Computed values

scheelite NbLaO4, Eu replacing La (Eu_La) by r2SCAN with HSE06 band edges (remark: further charges may be stable) → (0/1-) level relative to the valence band maximum 3.56 eV, (0/1-) level's depth below the conduction band minimum 2.21 eV
monoclinic ZrGe2O6 [C2/c], Sb replacing Ge (Sb_Ge) by DD-RSH-CAM → (1+/1-) level relative to the valence band maximum 5.28 eV, (1+/1-) level's depth below the conduction band minimum 2.91 eV
monoclinic CuYSe2 [P2/m], Fe replacing Cu (Fe_Cu) by HSE06 → (1+/0) level relative to the valence band maximum 1.03 eV, (1+/0) level's depth below the conduction band minimum 0.58 eV
monoclinic ZnHg2Te3 [Cc], Li replacing Hg (Li_Hg), 4a (0, 0.08, 0) by HSE06 → (0/1-) level relative to the valence band maximum 0.01 eV, (0/1-) level's depth below the conduction band minimum 0.65 eV
cubic AlN [F-43m], N-on-Al antisite (N_Al) by HSE06 → (2+/1+) level relative to the valence band maximum 1.51 eV, (2+/1+) level's depth below the conduction band minimum 3.05 eV, (1+/0) level relative to the valence band maximum 2.27 eV, (1+/0) level's depth below the conduction band minimum 2.29 eV, (0/1-) level relative to the valence band maximum 3.18 eV, (0/1-) level's depth below the conduction band minimum 1.38 eV
melt-quenched amorphous Y2O3, Au replacing Y (Au_Y), averaged over sites by HSE06 (remark: this method failed its lab check; a learned potential made the glass) → (0/1-) level relative to the valence band maximum 2.63 eV, (0/1-) level's depth below the conduction band minimum 2.57 eV, (1-/2-) level relative to the valence band maximum 2.08 eV, (1-/2-) level's depth below the conduction band minimum 3.12 eV, (0/2-) level relative to the valence band maximum 2.35 eV, (0/2-) level's depth below the conduction band minimum 2.84 eV
tetragonal TiSrO3 [P4mm], N replacing O (N_O), Wyckoff site 1b, x = 0.5, y = 0.5, z = 0.02 by HSE06 (remark: By its imaginary polar vibration the perfect crystal would distort at 0 K, and these numbers are for the undistorted form) → (3+/2+) level relative to the valence band maximum 0.99 eV, (3+/2+) level's depth below the conduction band minimum 2.37 eV, (2+/1-) level relative to the valence band maximum 1.51 eV, (2+/1-) level's depth below the conduction band minimum 1.85 eV
aragonite-type PrBO3, Si replacing B (Si_B) by r2SCAN with HSE06 band edges (remark: 4f levels left out) → (1+/0) level relative to the valence band maximum 3.69 eV, (1+/0) level's depth below the conduction band minimum 2.65 eV, (0/1-) level relative to the valence band maximum 3.82 eV, (0/1-) level's depth below the conduction band minimum 2.52 eV
ZnSnP14 [Pnma], interstitial H by DD-RSH-CAM → (1+/1-) level relative to the valence band maximum 1.42 eV, (1+/1-) level's depth below the conduction band minimum 0.46 eV
hexagonal SnCuLa3Se7 [P63], Mg replacing Cu (Mg_Cu) by HSE06 → (1+/0) level relative to the valence band maximum 2.15 eV, (1+/0) level's depth below the conduction band minimum 0.03 eV
stannite SnHgCu2S4, H interstitial (H_i) by HSE06 → (1+/0) level relative to the valence band maximum 0.69 eV, (1+/0) level's depth below the conduction band minimum 0.00 eV
orthorhombic Ca2SrTe3 [Immm], Sr vacancy defect (Vac_Sr) by HSE06 → (2+/2-) level relative to the valence band maximum 0.48 eV, (2+/2-) level's depth below the conduction band minimum 1.85 eV